[r2SCAN with HSE06 band edges] orthorhombic Sc2SeS2 (space group #71), point defect Er_Sc, optimal growth conditions for forming the defect: defect formation energy with EF halfway between the VBM and CBM = 0.14 eV
[r2SCAN+rVV10] tetragonal La2CoZnSb (space group #123): DOS(EF) (with SOC) = 0.32 per eV per atom
[r2SCAN] monoclinic RbInCr2O8 (space group #12): electron DOS mass mde = 6.1 mₑ, conduction band effective density of states Nc at 300 K = 3.8e+20 per cm³, energy separation to the next conduction band = 0.27 eV, effective hole mass = 4.2 mₑ, density of states effective mass of holes = 7.2 mₑ, VB effective density of states at 300 K = 4.8e+20 per cm³
[r2SCAN+U] CoPd3O6 (space group Cmmm): formation enthalpy = -0.80 eV per atom
[HSE06] rhombohedral In4AlAsP4 (space group #160): computed direct band gap = 1.278 eV
[r2SCAN+rVV10] CsCl-type RbBr (space group Pm-3m): bulk modulus K = 20 GPa [measured: bulk modulus 14.8 GPa (CsCl structure, high-pressure phase, equation-of-state fit extrapolated to zero pressure, high-pressure X-ray diffraction)]
[MACE-MPA-0 (machine-learned potential)] rhombohedral Y6BiO12 (space group #148): lowest zone-centre optic mode frequency (negative when imaginary) = 107.1 cm⁻¹
[r2SCAN] trigonal Rb2KNb3O9 (space group #156), under 6 GPa: computed direct band gap = 2.827 eV